First-principles data

trigonal NaIn2S3 (space group P-3m1) by DFT-r2SCAN => polarization contrast in reflectance at 633 nm 32 points, avg. imaginary dielectric constant from band-to-band transitions (800–2500 nm) 0.9, ⟨σ_abs⟩/V over the 700–1350 nm band for a small sphere in H₂O 21.3 μm² per μm³, ⟨σ_abs⟩/V over the 400–700 nm band for a small sphere in H₂O 5.4 μm² per μm³
tetragonal Cu4AlS5 (space group I-4) by DFT-r2SCAN => polarization contrast in reflectance at 633 nm 11 points, avg. imaginary dielectric constant from band-to-band transitions (800–2500 nm) 13.8, ⟨σ_abs⟩/V over the 700–1350 nm band for a small sphere in H₂O 32.9 μm² per μm³, ⟨σ_abs⟩/V over the 400–700 nm band for a small sphere in H₂O 18.3 μm² per μm³